Simulation summary

According to TM, InSb (R-3m) has a unit-cell volume (hexagonal axes) of 162.7 Å³, a number of formula units Z of 3 and a volume per atom of 27.11 Å³.

According to DFT (r2SCAN), Ru3 Ta1 V2 (No. 123) has a unit cell volume (6 atoms) of 85.08 Å³.

At the PET-OMAD-S (machine-learned potential) level, TaSi2CGe2 (P3m1) shows a unit cell volume (Z = 1) of 91.95 Å³ and a volume per atom of 15.33 Å³.

At the DFT (LDA) level, Br2 K1 Rb1 (No. 166) shows a cell volume V (hexagonal axes, 12 atoms) of 415.6 Å³ and a volume per atom of 34.63 Å³.

According to WC, Be1 S1 (No. 136) has a cell volume (Z = 4) of 119.3 Å³.

At the DFT (PBEsol) level, Lu3 Sb2 Te1 (No. 194) shows a unit cell volume (12 atoms) of 324.5 Å³ and a volume per atom of 27.04 Å³.

According to SevenNet-l3i5+D3(BJ) (machine-learned potential), Al1 Ga3 N4 (No. 8) has a unit cell volume of 179.4 Å³ and a number of atoms in the cell of 16.

According to PET-OMAD-S+D3(BJ) (machine-learned potential), stishovite (SiO2) has a cell volume V of 46.55 Å³ and a number of atoms in the cell of 6.